BaYCuO₃ (barium yttrium copper oxide) (Cmcm) was studied in DFT (r2SCAN), where its field gradient Vzz (Ba) equals 9.90 ×10²¹ V/m², its field gradient's asymmetry (Ba) equals 0.19, its quadrupole coupling size (Ba) equals 56.5 MHz, its highest NQR line (Ba) equals 28.4 MHz, its field gradient Vzz (Y) equals 11.0 ×10²¹ V/m² and its field gradient's asymmetry (Y) equals 0.67.
Within DFT (r2SCAN), the La-Ru-Cu compound La₂Ru₂Cu (Immm) is found to have an energy of formation of -0.15 eV/atom.
Within DFT (r2SCAN), BO₃SbSr₃ (P6₃/mmc) is found to have an electronic permittivity by r2SCAN of 4.73.
Within DFT (r2SCAN), the (10-10) surface of Pr3Nd2Ge3 (P63/mcm) is found to have a surface energy of 1.01 J/m2.
Within r2SCAN with HSE06's shift, amorphous Zr42Hf24Al18Ta16 oxide (remark: a learned potential made the glass) is found to have a theoretical Tauc gap of 5.003 eV and a refractive index at 633 nm of 2.085.
Ca3Ni2In5 (P4/mbm) was studied in DFT (r2SCAN), where its interband ε2 (0.5 eV) equals 51, its interband ε2 (0.75 eV) equals 57, its interband ε2 (1 eV) equals 37, its interband ε2 (1.25 eV) equals 34, its interband ε2 (1.5 eV) equals 24 and its interband ε2 (2 eV) equals 18.
Ga2TeS (P-3m1) (+4.5% shear strain between [1-100] and [0001]) was studied in rVV10, where its theoretical smallest direct gap equals 0.321 eV.
Ba2ZnB2S6 (C2/m) was studied in DFT (r2SCAN), where its electron mass (along b) equals 0.31 m_e, its electron mass (at 9° from a) equals 1.5 m_e and its electron mass (at 9° from the normal to the ab plane) equals 2.5 m_e.
O₉P₂Pb₄ (P2₁/c) was studied in DFT (r2SCAN), where its mean Bader charge (Pb) equals 1.44 e, its mean Bader charge (P) equals 3.85 e and its mean Bader charge (O) equals -1.49 e.
Within PET-OMAD-S (machine-learned potential), Cd₂Hg₂SSeTe₂ (Cmm2) is found to have a volume of 30.4 Å³/atom.
Within r2SCAN+rVV10, Y5CTe5 (C2/m) is found to have a mean Bader basin volume (Y) of 16.2 Å³, a mean Bader basin volume (C) of 25.5 Å³ and a mean Bader basin volume (Te) of 41.8 Å³.
TlHg2Cl4 (P1) was studied in r2SCAN+rVV10, where its energy of formation equals -0.88 eV/atom.
non-crystalline Ge-Se-Te (40 at.% Se and 12 at.% Te, balance Ge) was studied in r2SCAN+rVV10 (remark: a learned potential made the glass; this method failed its lab check; its conductivities tend to be low), where its Allen-Feldman thermal conductivity at 300 K equals 0.188 W/(m K) and its thermal diffusivity at 300 K equals 0.132 mm²/s.
Within hybrid DFT (HSE06), SrAgZn₂Si₂ (strontium silver zinc silicide) (P-3m1) is found to have a lowest optical phonon at the zone centre (negative if imaginary) of 68.70 cm⁻¹.
CsLaMnS3 (Cmcm) was studied in r2SCAN+rVV10, where its band centre from the valence band top (filled shells, Mn 3d) equals -2.42 eV, its electrons per atom (filled shells, S 3p) equals 4.9 and its band centre from the valence band top (filled shells, S 3p) equals -2.02 eV.
AlClO (Pmmn) was studied in r2SCAN+rVV10, where its highest phonon frequency equals 822 cm-1, its mean phonon frequency equals 376 cm-1, its Debye temperature of the mean phonon frequency equals 721 K, its widest phonon gap equals 0 cm-1, its zero point energy equals 69.9 meV/atom and its isochoric specific heat at 298 K equals 0.716 J/(g K).